Within r2SCAN + SOC, C7H4O3Pb [P21/c] is found to have a r2SCAN E_g w/ SOC of 2.87 eV.
ZnIn2Te3S [P1] was studied in r2SCAN + SOC, where its r2SCAN E_g w/ SOC equals 1.16 eV.
Within r2SCAN + SOC, H8 Mg2 Ru1 Yb1 [P-3m1] is found to have a r2SCAN E_g w/ SOC of 0.00 eV.
NASICON-type CuTi2(PO4)3 was studied in r2SCAN + SOC, where its r2SCAN E_g w/ SOC equals 0.65 eV.
Ga1 O6 Sb1 Sn1 [P-31c] was studied in r2SCAN + SOC, where its r2SCAN E_g w/ SOC equals 1.95 eV.
Within r2SCAN + SOC, F1 O3 Tc1 [P21/c] is found to have a r2SCAN E_g w/ SOC of 2.87 eV.
Within r2SCAN + SOC, Cd2PbSiAs4 [I-4] is found to have a r2SCAN E_g w/ SOC of 0.00 eV.
Within r2SCAN + SOC, epsilon-Bi2O3 is found to have a r2SCAN E_g w/ SOC of 2.61 eV. Experimentally, Bi2O3 (α, P21/c) has a band gap of 2.84 eV (powder).
K1 P2 Sb1 Se6 [P21] was studied in r2SCAN + SOC, where its r2SCAN E_g w/ SOC equals 1.98 eV.
Cl2 Pb3 S2 [C2/m] was studied in r2SCAN + SOC, where its r2SCAN E_g w/ SOC equals 1.56 eV.
Within r2SCAN + SOC, O1 Sr1 Te1 Zn1 [P212121] is found to have a r2SCAN E_g w/ SOC of 2.38 eV.
Ra2GaGeN [P21/m] was studied in r2SCAN + SOC, where its r2SCAN E_g w/ SOC equals 0.23 eV.
Within r2SCAN + SOC, Rb5PaO5 [C2/c] is found to have a r2SCAN E_g w/ SOC of 1.92 eV.
Within r2SCAN + SOC, O5 Pd2 Rb6 [Cm] is found to have a r2SCAN E_g w/ SOC of 0.68 eV.
Within r2SCAN + SOC, C8H6O5Pb [P21/c] is found to have a r2SCAN E_g w/ SOC of 3.38 eV.
Within r2SCAN + SOC, B3 Ba3 Bi1 O9 [R-3] is found to have a r2SCAN E_g w/ SOC of 3.14 eV.
Ag1 In1 S4 Sn1 [Imma] was studied in r2SCAN + SOC, where its r2SCAN E_g w/ SOC equals 0.92 eV.
Within r2SCAN + SOC, C4H2N3O4Rb [P21/c] is found to have a r2SCAN E_g w/ SOC of 3.85 eV.
Within r2SCAN + SOC, B2 F8 In1 Na1 [P-3] is found to have a r2SCAN E_g w/ SOC of 5.23 eV.
C6H5N2Cl [P-1] was studied in r2SCAN + SOC, where its r2SCAN E_g w/ SOC equals 2.61 eV.
Within r2SCAN + SOC, Ag2 Se4 Sn1 Sr1 [I222] is found to have a r2SCAN E_g w/ SOC of 0.20 eV.
N1 O1 P1 Th2 [P3m1] was studied in r2SCAN + SOC, where its r2SCAN E_g w/ SOC equals 1.50 eV.
Al1 F6 K1 Li1 Rb1 [R-3m] was studied in r2SCAN + SOC, where its r2SCAN E_g w/ SOC equals 8.54 eV.
Within r2SCAN + SOC, KBeF3 [P212121] is found to have a r2SCAN E_g w/ SOC of 8.03 eV.
Bi2 Ca2 O1 Ra2 [I4/mmm] was studied in r2SCAN + SOC, where its r2SCAN E_g w/ SOC equals 0.16 eV.
ordered K0.2Na0.8H [C2/m] was studied in r2SCAN + SOC, where its r2SCAN E_g w/ SOC equals 3.98 eV.
ordered ZnSe0.5S0.5 [P-4m2] was studied in r2SCAN + SOC, where its r2SCAN E_g w/ SOC equals 2.08 eV.
Within r2SCAN + SOC, Cl6 Fr1 I1 [R-3m] is found to have a r2SCAN E_g w/ SOC of 2.02 eV.
K3BeF5 [I4/mcm] was studied in r2SCAN + SOC, where its r2SCAN E_g w/ SOC equals 7.32 eV.
Within r2SCAN + SOC, C11H10N2O2 [P21] is found to have a r2SCAN E_g w/ SOC of 3.63 eV.
CsYIn2Cl6 [R3] was studied in r2SCAN + SOC, where its r2SCAN E_g w/ SOC equals 3.72 eV.
Within r2SCAN + SOC, Sr3La4O9 [Cc] is found to have a r2SCAN E_g w/ SOC of 4.28 eV.